First-principles data

formula	space group	system	method	remark	result
AlCrSe3	Pnma	300 K	r²SCAN	-	phonon thermal conductivity along the a axis 6.4 W/(m·K); lattice thermal conductivity κ_l in the b direction 24 W/(m·K); phonon thermal conductivity parallel to c 6.6 W/(m·K)
Ba3BeZr6Cl18	R-3c	-	r2SCAN+rVV10	-	main component V_zz of the EFG tensor at Be -0.015 ×10²¹ V/m²; η_Q(Be) 0.00; absolute value of eQV_zz/h at the beryllium nucleus 0.019 MHz; highest-frequency Be NQR line 0.009 MHz; main component V_zz of the EFG tensor at Zr -11.1 ×10²¹ V/m²; η_Q(Zr) 0.18
RbICl2	R-3m	-	r2SCAN+rVV10	-	volume 32 Å³ per atom
HfPt6Al	Amm2	-	r²SCAN	-	ΔE_f -0.9 eV/atom
Ac2NBr3	Ibam	-	r2SCAN+rVV10	-	a-axis electron effective mass 0.44 m_0; electron effective mass along c 1.1 m_0; b-axis electron effective mass 1.2 m_0
Zr5Ga3O	P6_3/mcm	-	r²SCAN	-	ΔE_f -1.2 eV/atom
ZnAlNOF6	Imma	-	r2SCAN+rVV10	-	volume 12 Å³ per atom
GaxB1−xN (x = 0.969)	F-43m	random-alloy phase	HSE06	-	calculated E_g^SOC 3.10 eV
LaCu3S3	R-3	at 300 K	r²SCAN	-	phonon thermal conductivity along the a axis 1.5 W/(m·K); lattice thermal conductivity κ_l in the b direction 1.5 W/(m·K); phonon thermal conductivity parallel to c 1.2 W/(m·K)
BaIr2PdGa4	R-3m	-	r²SCAN	-	CIELAB lightness 78; CIELAB a* -1; colour coordinate b* 7; chroma (C*_ab) 7
Ag2Te2Se	C2/m	-	r2SCAN+rVV10	-	ΔE_f 0.0 eV/atom
ThSiSe	I4/mmm	mobile electrons	r2SCAN + spin-orbit coupling	The undoped crystal's own electrons and holes change the coefficient by 10 μV/K or more up to 10²⁰ per cm³ at 300 K, up to 10²¹ at 600 K and up to 10²¹ at 900 K, and the second set's often at heavier doping and lower temperature too. Those values, of which some even have their sign reversed, hang on the overlap, and on giving electrons and holes the same relaxation time. r2SCAN can close a real gap. HSE06 gives these bands no gap	thermopower S with 1e+20 carriers/cm³ at 600 K 23 μV/K; thermopower S with 1e+21 carriers/cm³ at 600 K -57 μV/K